r²SCAN predicts that Ge₂NpPt₂ [P4/nmm, #129] has a cell volume V (10 atoms) of 188.3 Å³.

MACE-MPA-0 (machine-learned potential) gives AlBi₂CoO₆ [R3, #146] a unit cell volume (hexagonal axes) of 366.7 Å³ and a number of formula units Z of 3.

HSE06 predicts that FeCoPt6 [Fm-3m] has a unit-cell volume (Z = 4) of 470.2 Å³.

r²SCAN+U predicts that MoO₆V₃ [Ia3̄, #206] has a unit cell volume of 871.2 Å³ and a number of formula units Z of 8.

r²SCAN predicts that Pt2NiAl3 [Ibam] has a unit cell volume (24 atoms) of 394.2 Å³ and a volume per atom of 16.42 Å³.

r²SCAN predicts that AgBi2F11 [Ibam] has a volume of the conventional unit cell (Z = 4) of 878.6 Å³ and a volume per atom of 15.69 Å³.

r²SCAN predicts that MgSnF₆ (magnesium hexafluorostannate) [R3̄, #148] has a volume of the unit cell (hexagonal axes, 24 atoms) of 321.1 Å³.

r²SCAN predicts that Ag2GaBTeSe3 [P1] has a unit-cell volume (8 atoms) of 185.3 Å³.

r²SCAN gives Mn₃N₃Zr [P6₃/mmc, #194] a volume of the conventional unit cell (14 atoms) of 165.1 Å³.

PBE+D3(BJ) predicts that Al₆N₅P [P6̄m2, #187] has a cell volume V of 197.5 Å³ and a number of formula units Z of 1.

r²SCAN predicts that GaIn₃N₄ [P4̄m2, #115] has a cell volume of 115.6 Å³, a number of formula units Z of 1 and a volume per atom of 14.45 Å³.

r²SCAN+rVV10 gives CsHgPuTe₃ [P2₁/m, #11] a cell volume V of 467.5 Å³ and a number of atoms in the cell of 12.

PBEsol predicts that Ca₂O₆PbSn [P2₁/c, #14] has a cell volume V (20 atoms) of 259.8 Å³ and a volume per atom of 12.99 Å³.

PBEsol gives Bi₂O₂Te (bismuth oxytelluride) [I4/mmm, #139] a unit cell volume of 198.1 Å³, a number of atoms in the cell of 10 and a volume per atom of 19.81 Å³.

MACE-MPA-0 (machine-learned potential) predicts that LuSbO3 [R3m] has a unit cell volume (hexagonal axes) of 257.1 Å³ and a number of formula units Z of 3.

r²SCAN+rVV10 predicts that C7H6AgClO3 [C2/c] has a cell volume (144 atoms) of 1552 Å³ and a volume per atom of 10.78 Å³.